First-principles data

Ca5Y3Se8 (R-3m) / r2SCAN+rVV10 / reflectance (450 nm): 12 % / reflectance (550 nm): 7 % / reflectance (633 nm): 4 % / reflectance (650 nm): 4 %
BaAu3Ga2 (Cmcm, orthorhombic) / r²SCAN / reflectance (450 nm): 50 % / reflectance (550 nm): 54 % / reflectance (633 nm): 56 % / reflectance (650 nm): 56 %
Sr3Ge2Si2 (C2/m, monoclinic) / r²SCAN / reflectance (450 nm): 41 % / reflectance (550 nm): 39 % / reflectance (633 nm): 39 % / reflectance (650 nm): 39 %
Pd4AuIn (C2/m, monoclinic) / r²SCAN / reflectance (450 nm): 51 % / reflectance (550 nm): 56 % / reflectance (633 nm): 60 % / reflectance (650 nm): 61 %
Sr2ZnGa (P4/mmm) / r²SCAN / reflectance (450 nm): 65 % / reflectance (550 nm): 61 % / reflectance (633 nm): 60 % / reflectance (650 nm): 60 %
LaMg2GeSi (I4mm, tetragonal) / r²SCAN / reflectance (450 nm): 47 % / reflectance (550 nm): 52 % / reflectance (633 nm): 51 % / reflectance (650 nm): 51 %
NiPd2Zn (I4/mmm) / r²SCAN / reflectance (450 nm): 60 % / reflectance (550 nm): 65 % / reflectance (633 nm): 63 % / reflectance (650 nm): 62 %
Y2Rh3Sn5 (Cmc2_1, orthorhombic) / r²SCAN / reflectance (450 nm): 49 % / reflectance (550 nm): 50 % / reflectance (633 nm): 49 % / reflectance (650 nm): 49 %
Sc2GaP (Cmcm, orthorhombic) / r²SCAN / reflectance (450 nm): 47 % / reflectance (550 nm): 45 % / reflectance (633 nm): 47 % / reflectance (650 nm): 46 %
PtCu2 (C2/m) / r²SCAN / reflectance (450 nm): 57 % / reflectance (550 nm): 63 % / reflectance (633 nm): 65 % / reflectance (650 nm): 65 %
Na2B29 (Imm2, orthorhombic) / r²SCAN / reflectance (450 nm): 26 % / reflectance (550 nm): 25 % / reflectance (633 nm): 24 % / reflectance (650 nm): 24 %
Sc2Pd9Pt (P4/mmm, tetragonal) / r²SCAN / reflectance (450 nm): 58 % / reflectance (550 nm): 54 % / reflectance (633 nm): 47 % / reflectance (650 nm): 48 %
BaAgO2 (Cmcm) / r²SCAN / reflectance (450 nm): 16 % / reflectance (550 nm): 34 % / reflectance (633 nm): 41 % / reflectance (650 nm): 42 %
Y12Cu6Sn (Im-3, cubic) / r²SCAN / reflectance (450 nm): 50 % / reflectance (550 nm): 55 % / reflectance (633 nm): 50 % / reflectance (650 nm): 50 %
Mo2N (Pbcn, orthorhombic) / r²SCAN / reflectance (450 nm): 54 % / reflectance (550 nm): 56 % / reflectance (633 nm): 60 % / reflectance (650 nm): 61 %
MnPd5Sb (P4/mmm, tetragonal) / r²SCAN / reflectance (450 nm): 58 % / reflectance (550 nm): 60 % / reflectance (633 nm): 64 % / reflectance (650 nm): 64 %